First-principles data

intermetallic Ti₂HfZn (I4/mmm), keeping the Ti₂NbZn lattice | DFT-PBEsol | basal-plane ρλ 20.55 10⁻¹⁶ Ω m² | c-axis resistivity–mean free path product 24.15 10⁻¹⁶ Ω m²
TaPdS2 (R-3m) | AM05 | basal-plane ρλ 17.46 10⁻¹⁶ Ω m² | c-axis resistivity–mean free path product 50.93 10⁻¹⁶ Ω m²
P1 Si1 Ta2 (P4mm), keeping the W₂SiP lattice | r2SCAN+D3(BJ)-ATM | basal-plane ρλ 9.757 10⁻¹⁶ Ω m² | c-axis resistivity–mean free path product 24.82 10⁻¹⁶ Ω m²
yttrium nickel phosphide (YNiP₂) (I4̄m2) | SOGGA11 | basal-plane ρλ 17.76 10⁻¹⁶ Ω m² | c-axis resistivity–mean free path product 14.45 10⁻¹⁶ Ω m²
Cu2AsTe (P-6m2), on the lattice of Pd2AsTe | DFT-PBEsol | basal-plane ρλ 9.846 10⁻¹⁶ Ω m² | c-axis resistivity–mean free path product 6.553 10⁻¹⁶ Ω m²
ordered Ti₀.₇₅Zr₀.₂₅ (P6̄m2) | DFT-r2SCAN | basal-plane ρλ 13.58 10⁻¹⁶ Ω m² | c-axis resistivity–mean free path product 21.95 10⁻¹⁶ Ω m²
titanium nickel boride (TiNi₂B₂) (I4/mmm) | DFT-PBEsol | basal-plane ρλ 11.64 10⁻¹⁶ Ω m² | c-axis resistivity–mean free path product 5.875 10⁻¹⁶ Ω m² | Poisson's ratio (Voigt–Reuss–Hill average) 0.251 | longitudinal sound velocity v_l (polycrystalline) 8.348 km/s | shear sound speed (polycrystalline) 4.812 km/s | Θ_D (elastic) 757.1 K
intermetallic Pd₂AgGa (P4/mmm) | DFT-r2SCAN | basal-plane ρλ 12.25 10⁻¹⁶ Ω m² | c-axis resistivity–mean free path product 9.524 10⁻¹⁶ Ω m²
intermetallic BaNiGa₂ (R3̄m) | DFT-r2SCAN | basal-plane ρλ 9.636 10⁻¹⁶ Ω m² | c-axis resistivity–mean free path product 21.19 10⁻¹⁶ Ω m²
B1 Cu4 P1 (P4/mmm) | DFT-PBEsol | basal-plane ρλ 6.555 10⁻¹⁶ Ω m² | c-axis resistivity–mean free path product 7.782 10⁻¹⁶ Ω m² | Poisson's ratio (Voigt–Reuss–Hill average) 0.324 | longitudinal sound velocity v_l (polycrystalline) 5.904 km/s | shear sound speed (polycrystalline) 3.014 km/s | Θ_D (elastic) 442.7 K
ordered Hf₁.₅Zr₀.₅Al (P3̄m1) | DFT-PBEsol | basal-plane ρλ 13.14 10⁻¹⁶ Ω m² | c-axis resistivity–mean free path product 10.05 10⁻¹⁶ Ω m² | Poisson's ratio (Voigt–Reuss–Hill average) 0.275 | longitudinal sound velocity v_l (polycrystalline) 4.529 km/s | shear sound speed (polycrystalline) 2.522 km/s | Θ_D (elastic) 310.8 K
magnesium rhodium boride (MgRh₂B₂) (I4/mmm) | DFT-PBEsol | basal-plane ρλ 23.48 10⁻¹⁶ Ω m² | c-axis resistivity–mean free path product 33.68 10⁻¹⁶ Ω m² | Poisson's ratio (Voigt–Reuss–Hill average) 0.303 | longitudinal sound velocity v_l (polycrystalline) 6.770 km/s | shear sound speed (polycrystalline) 3.600 km/s | Θ_D (elastic) 531.0 K
intermetallic Pd₃Sn (I4/mmm) | DFT-r2SCAN | basal-plane ρλ 13.45 10⁻¹⁶ Ω m² | c-axis resistivity–mean free path product 8.064 10⁻¹⁶ Ω m²
fcc Cu, under uniaxial strain of +2% in the [001] direction | r2SCAN+D3(BJ)-ATM | basal-plane ρλ 6.555 10⁻¹⁶ Ω m² | c-axis resistivity–mean free path product 6.483 10⁻¹⁶ Ω m² | strain energy 1.004 meV atom⁻¹ | longitudinal stress in uniaxial tension (+) or compression (−) 1.614 GPa
TaAs (R3m) | DFT-PBEsol | basal-plane ρλ 16.50 10⁻¹⁶ Ω m² | c-axis resistivity–mean free path product 34.82 10⁻¹⁶ Ω m²